Computed values

Crystal	Space group	Case	Functional	Remark	Result
AgCr(PO₄)₂	P1̄	-	r2SCAN+U	without LO-TO splitting	ω_max(Γ) 1075 cm-1
LaS(100) (Fm3̄m) on top of SeO₂(100) (P4₂/mbc)	-	-	r2SCAN+rVV10 with HSE06 band edges	this method failed a lab check: a barrier's change between two metals on one substrate	n-type barrier height 1.29 eV; p-type barrier height 3.73 eV
Cd₅OS₄	I4̄m2	-	r2SCAN	-	rigidity modulus 16 GPa; modulus of elasticity 45 GPa
huntite-type holmium aluminum borate	-	nitrogen atom occupying an oxygen lattice site (NO), Wyckoff 9e, fractional coordinates (0.59, 0, 0.5), defect formation energy minimized over allowed chemical potentials	r2SCAN with HSE06 band edges	further charges may be stable	midgap formation energy 2.02 eV